Q: What does r²SCAN+rVV10 give for the 155Gd Mössbauer spectrum of orthorhombic TlGdMnSe3 in Cmcm?
A: The δ(Gd) relative to the SmPd3 source is 0.52 mm/s, the nuclear quadrupole coupling constant of gadolinium is 3.06 mm/s, the Gd-site V_zz is 6.95 ×10²¹ V/m² and the EFG asymmetry parameter η at the Gd site is 0.37.

Q: What does DFT (r2SCAN) give for the 155Gd Mössbauer spectrum of orthorhombic GdVB4 in Pbam?
A: The δ(Gd) relative to the SmPd3 source is 0.47 mm/s, the nuclear quadrupole coupling constant of gadolinium is -2.79 mm/s, the Gd-site V_zz is -6.35 ×10²¹ V/m² and the EFG asymmetry parameter η at the Gd site is 0.93.

Task: estimate the DFT (r2SCAN) result for the 155Gd Mössbauer spectrum of cubic Fr2TlGdF6 in Fm-3m.
Answer: δ(Gd) relative to the SmPd3 source 0.53 mm/s and nuclear quadrupole coupling constant of gadolinium 0.00 mm/s